DFT results

- niobium carbide Nb$_{10}$C$_{7}$ (#12): r2SCAN proportion of the positive part of the thermal expansion coefficient α at 300 K cancelled by phonons with Grüneisen parameter γ < 0, from the r2SCAN functional 0.00 %, mean linear thermal expansion coefficient at 300 K within the full quasi-harmonic approximation (r2SCAN) 4.9 ×10⁻⁶ K⁻¹
- Ti-Mo-Cu compound Ti$_{2}$MoCu (#123): r2SCAN proportion of the positive part of the thermal expansion coefficient α at 300 K cancelled by phonons with Grüneisen parameter γ < 0, from the r2SCAN functional 0.00 %, mean linear thermal expansion coefficient at 300 K within the full quasi-harmonic approximation (r2SCAN) 9.4 ×10⁻⁶ K⁻¹, Eα² at 300 K (Young's modulus E, mean linear CTE α from r2SCAN) 8.7 J/(m³ K²)
- rubidium barium antimonide RbBaSb (#194): r2SCAN proportion of the positive part of the thermal expansion coefficient α at 300 K cancelled by phonons with Grüneisen parameter γ < 0, from the r2SCAN functional 0.00 %